r2SCAN with HSE06 band edges predicts that the point defect Si_As in α-quartz-type gallium arsenate (growth conditions most conducive to defect formation) (remark: further charges may be stable) has a midgap formation energy of 1.68 eV.

r2SCAN with HSE06 band edges gives the point defect v_O in Bi2W2O9 in Pbcn, No. 60 (position 8d, fractional coordinates 0.25, 0.01, 0.41, growth limit with the lowest E_form for this defect) (remark: further charges may be stable) a midgap formation energy of -0.52 eV.

r2SCAN+rVV10 with HSE06 band edges predicts that F on O's site in Te4O9 in R-3 (site 18f at 0.02 0.17 0.26, in equilibrium with the phases into which the crystal would decompose) (remark: further charges may be stable) has a midgap formation energy of 0.15 eV.

r2SCAN+rVV10 with HSE06 band edges gives interstitial Zn in HgZn2Te3 in Cc (in the growth that favours it most) (remark: further charges may be stable) a midgap formation energy of 2.02 eV.

r2SCAN+rVV10 with HSE06 band edges predicts that the point defect H_i in AuAlTe2 in P42/m, No. 84 (growth conditions most conducive to defect formation) has a midgap formation energy of 1.89 eV.

r2SCAN+rVV10 with HSE06 band edges predicts that Si on Ga's site in MgGa2Se2S2 in R-3m (in the growth that favours it most) (remark: further charges may be stable) has a midgap formation energy of 0.53 eV.

r2SCAN+rVV10 with HSE06 band edges predicts that the point defect Sc_Hf in 1T-hafnium disulfide in P-3m1, No. 164 (growth conditions most conducive to defect formation) has a midgap formation energy of 0.28 eV.

r2SCAN with HSE06 band edges gives the point defect v_Pb in orthorhombic perovskite lead zirconate in Pbam, No. 55 (4h site at (0.19, 0.12, 0.5), under the most favorable growth conditions for the defect) (remark: further charges may be stable; The perfect crystal gains by a distortion that a defect or a carrier set off in another calculation, so it is probably unstable at 0 K, and these numbers are for the undistorted form) a midgap formation energy of 0.04 eV.

r2SCAN+rVV10 with HSE06 band edges predicts that the point defect F_S in BaPdS2 in Cmcm, No. 63 (growth conditions most conducive to defect formation) has a midgap formation energy of 1.61 eV.

r2SCAN with HSE06 band edges gives N on O's site in HfTi3O8 in P-1 (site 2i at 0.04 0.04 0.38, in the growth that favours it most) (remark: further charges may be stable) a midgap formation energy of 1.88 eV.

r2SCAN with HSE06 band edges predicts that the point defect v_O in UO2Cl2 (uranyl chloride) in Pnma, No. 62 (Wyckoff position 4c at (0.3, 0.25, 0.94), chemical potentials set by the host's decomposition phases) (remark: further charges may be stable) has a midgap formation energy of 1.08 eV.

r2SCAN with HSE06 band edges gives the point defect Lu_Ge in Lu2Ge2O7 (lutetium pyrogermanate) in P-1, No. 2 (2i site at (0.23, 0.94, 0.35), under the growth conditions most favorable for the defect) a midgap formation energy of 2.51 eV.

r2SCAN with HSE06 band edges predicts that the point defect Cl_O in low-temperature monoclinic barium bismuthate in P21/c, No. 14 (at (0.31, 0.01, 0.24), Wyckoff 4e, for the growth condition that minimizes the defect's E_f) (remark: further charges may be stable) has a midgap formation energy of 2.62 eV.

r2SCAN with HSE06 band edges gives C on P's site in Ca3Ga2P4 in C2/c (site 8f at 0.15 0.09 0.94, in the growth that favours it most) a midgap formation energy of 1.97 eV.

r2SCAN with HSE06 band edges gives the point defect Ni_Nb in Cu6TaNbSe8 in F-43m, No. 216 (growth conditions most conducive to defect formation) a midgap formation energy of 0.82 eV.

r2SCAN with HSE06 band edges predicts that the point defect Si_i in akimotoite (magnesium metasilicate) in R-3, No. 148 (growth conditions most conducive to defect formation) has a midgap formation energy of 5.32 eV.

r2SCAN+rVV10 with HSE06 band edges gives the point defect Co_Mg in MgHg2CdTe4 in I-42m, No. 121 (growth conditions most conducive to defect formation) a midgap formation energy of 0.33 eV.

r2SCAN with HSE06 band edges predicts that the point defect Co_Pd in PdSO4 (palladium sulfate) in C2/c, No. 15 (growth conditions most conducive to defect formation) (remark: further charges may be stable) has a midgap formation energy of 0.53 eV.

r2SCAN+rVV10 with HSE06 band edges gives the point defect Mg_Ac in AcCl3 (actinium chloride) in P63/m, No. 176 (growth conditions most conducive to defect formation) a midgap formation energy of 1.17 eV.

r2SCAN+rVV10 with HSE06 band edges predicts that Th vacancy in K2ThSeS2 in C2/m (in the growth that favours it most) (remark: further charges may be stable) has a midgap formation energy of 3.41 eV.

r2SCAN+rVV10 with HSE06 band edges predicts that the point defect Se_As in CdAs2 (cadmium diarsenide) in I4122, No. 98 (growth conditions most conducive to defect formation) (remark: further charges may be stable) has a midgap formation energy of 0.85 eV.

r2SCAN+rVV10 with HSE06 band edges predicts that the point defect Er_Mg in ordered MgSe0.75S0.25 in Pmn21, No. 31 (4b position, fractional coordinates 0.24, 0.67, 0.0, optimal growth conditions for forming the defect) (remark: further charges may be stable) has a midgap formation energy of 0.10 eV.

r2SCAN with HSE06 band edges gives the point defect Li_Sr in Sr2Sn in Pnma, No. 62 (Wyckoff 4c, x = 0.15, y = 0.25, z = 0.57, in the chemical potential limit that most favors the defect) a midgap formation energy of 0.38 eV.

r2SCAN with HSE06 band edges gives the point defect H_i in open-framework silicon (Si24) (growth conditions most conducive to defect formation) a midgap formation energy of 1.90 eV.

r2SCAN with HSE06 band edges gives N on O's site in La2YRhO6 in P21/c (site 4e at 0.37 0.21 0.06, in the growth that favours it most) a midgap formation energy of 3.13 eV.

r2SCAN with HSE06 band edges gives Na on Ga's site in Na2Ga2GeO6 in C2/m (in the growth that favours it most) (remark: further charges may be stable) a midgap formation energy of 2.32 eV.

r2SCAN with HSE06 band edges gives the point defect N_Se in ordered ZnSe0.75S0.25 in R3m, No. 160 (3a site, fractional coordinates 0, 0, 0.56, growth limit where the defect forms most readily) a midgap formation energy of 1.52 eV.

r2SCAN with HSE06 band edges predicts that the point defect v_O in Sr3P6O6N8 in P-3, No. 147 (in equilibrium with the host's decomposition products) (remark: further charges may be stable) has a midgap formation energy of 1.10 eV.

r2SCAN with HSE06 band edges gives N on O's site in Na2Te2O5 in C2/c (site 8f at 0.15 0.5 0.25, in the growth that favours it most) (remark: further charges may be stable) a midgap formation energy of 2.89 eV.

r2SCAN with HSE06 band edges gives the point defect Tm_i in Tm2Ti2O7 (thulium titanate) in Fd-3m, No. 227 (growth conditions most conducive to defect formation) (remark: further charges may be stable) a midgap formation energy of 1.69 eV.

r2SCAN with HSE06 band edges predicts that Ni on Ti's site in Ca3Ti2O7 in Cmc21 (in the growth that favours it most) has a midgap formation energy of 0.47 eV.

r2SCAN with HSE06 band edges gives the point defect H_i in kyanite (Al2SiO5) (growth conditions most conducive to defect formation) a midgap formation energy of 1.80 eV.